First-principles data

- BL NiCl2: r2SCAN+rVV10 (remark: this method failed a lab check: normal stiffness) layer-breathing force constant per unit area (K_z) 51.2 GPa/nm